DFT results

Q: What does r2SCAN meta-GGA give for Zn6Ru (space group Fm-3m, cubic)?
A: The electron-phonon coupling constant λ is 0.496 and the electrons' mean free path at 300 K is 4.884 nm.

Task: estimate the DFT (PBEsol) result for RhRu (space group Pmmn, orthorhombic) (in the RuPt lattice).
Answer: electron-phonon coupling constant λ 0.650 and electrons' mean free path at 300 K 4.356 nm

Task: estimate the r2SCAN meta-GGA result for Sr2Ga2Al (space group Immm).
Answer: electron-phonon coupling constant λ 0.610 and electrons' mean free path at 300 K 3.509 nm

Task: estimate the r2SCAN meta-GGA result for InNi2 (space group Fd-3m, cubic).
Answer: electron-phonon coupling constant λ 0.442

Q: What does DFT (PBEsol) give for InCdLi2 (space group F-43m, cubic)?
A: The electron-phonon coupling constant λ is 0.340 and the electrons' mean free path at 300 K is 16.38 nm.